Within GGA-PBEsol, Sc2CoVO6 in R3 (remark: another spin order may be lower) is found to have a magnetic moment of 2.0 μB/formula unit. Fe3GaAl2 in P4/mmm was studied in GGA-PBEsol (remark: other calculations of this phase find no net moment), where its net magnetic moment equals 2.05 μB/formula unit. Lu2Fe9Ga in P-6m2 was studied in r2SCAN meta-GGA, where its total spin moment equals 21.32 μB per formula unit. Within vdW-DF2, MnFePd3Ni3 in P-4m2 (remark: another spin order may be lower) is found to have a total magnetic moment per formula unit of 9.75 Bohr magnetons. Within HSE06 hybrid DFT, Ga23Si2As12P11 in P3m1 is found to have a net moment of 0.00 μB/formula unit. Ba4CaPa3O12 in Im-3m was studied in r2SCAN meta-GGA, where its net magnetic moment equals 0.33 μB per formula unit. FeSbS in P21/c was studied in GGA-PBEsol, where its total magnetic moment per formula unit equals 0.00 Bohr magnetons. BaNiAlSi2 in Imm2 was studied in r2SCAN meta-GGA, where its total spin moment equals 0.00 μB/formula unit.